compound & symmetry & method & electron MFP at room temperature from r²SCAN [nm] \\
\hline
Sc$_{3}$AuBe$_{3}$Si$_{2}$ & P$\bar{6}$2m & phonons alone in r2SCAN, at 300 K & 20.3 \\
LaNi2B2C & I4/mmm & phonons alone in r2SCAN, at 300 K & 8.2 \\
BaZnSi & P6$_{3}$/mmc & phonons alone in r2SCAN, at 300 K & 9.5 \\
Pd$_{5}$ZnSe & P4/mmm & phonons alone in r2SCAN, at 300 K & 12.1 \\
LuHfC$_{2}$ & R$\bar{3}$m & phonons alone in r2SCAN, at 300 K & 11.0 \\
Ac$_{2}$Al$_{2}$I & P6$_{3}$/mmc & phonons alone in r2SCAN, at 300 K & 10.1 \\
Ca$_{4}$Rh$_{3}$H$_{12}$ & Im$\bar{3}$m & phonons alone in r2SCAN, at 300 K & 54.2 \\
BaCaRh$_{2}$H$_{6}$ & P4mm & phonons alone in r2SCAN, at 300 K & 61.2 \\
NiAl & P2$_{1}$3 & phonons alone in r2SCAN, at 300 K & 13.6 \\
Hf$_{4}$GaAlC$_{2}$ & P$\bar{6}$m2 & phonons alone in r2SCAN, at 300 K & 10.2 \\
Mg2Pt4Si & I4/mmm & phonons alone in r2SCAN, at 300 K & 21.8 \\
LiNi$_{2}$Sn$_{2}$ & P$\bar{6}$m2 & phonons alone in r2SCAN, at 300 K & 12.1 \\
LiOsAl$_{2}$ & P4/mmm & phonons alone in r2SCAN, at 300 K & 12.5 \\
Na$_{2}$PdH$_{2}$ & I4/mmm & phonons alone in r2SCAN, at 300 K & 28.6 \\
Pd$_{4}$Cu$_{3}$In & P4/mmm & phonons alone in r2SCAN, at 300 K & 40.4 \\
LiHg3 & P63/mmc & phonons alone in r2SCAN, at 300 K & 4.8 \\
Hf$_{2}$TcIr & Fm$\bar{3}$m & phonons alone in r2SCAN, at 300 K & 55.0 \\
ScRh$_{2}$Tl & Fm$\bar{3}$m & phonons alone in r2SCAN, at 300 K & 29.8 \\
Ca$_{2}$Pd$_{2}$Cd & Immm & phonons alone in r2SCAN, at 300 K & 18.3 \\
LaIn$_{2}$Sn & P4/mmm & phonons alone in r2SCAN, at 300 K & 7.6 \\
Li$_{2}$CuP$_{2}$ & I$\bar{4}$m2 & phonons alone in r2SCAN, at 300 K & 14.8 \\
LaPd$_{2}$Si$_{2}$ & I4/mmm & phonons alone in r2SCAN, at 300 K & 7.5 \\
ScAlGe & Cmcm & phonons alone in r2SCAN, at 300 K & 11.3 \\
ThCoGe$_{3}$ & I4mm & phonons alone in r2SCAN, at 300 K & 9.2 \\
MgNi$_{2}$P$_{2}$ & I4/mmm & phonons alone in r2SCAN, at 300 K & 7.5 \\
NaCd3 & Pm-3m & phonons alone in r2SCAN, at 300 K & 9.5 \\
Mg$_{2}$Ti$_{4}$C$_{3}$O$_{3}$ & P$\bar{3}$m1 & phonons alone in r2SCAN, at 300 K & 10.2 \\
ZrReSi & P$\bar{6}$2m & phonons alone in r2SCAN, at 300 K & 8.4 \\
ThB2C2 & P4/mbm & phonons alone in r2SCAN, at 300 K & 8.3 \\
Li$_{2}$Al$_{3}$Sn & P4/mmm & phonons alone in r2SCAN, at 300 K & 10.6 \\
ThPd$_{2}$ & I4/mmm & phonons alone in r2SCAN, at 300 K & 18.6 \\
LiGa$_{2}$Al & P4/mmm & phonons alone in r2SCAN, at 300 K & 13.3 \\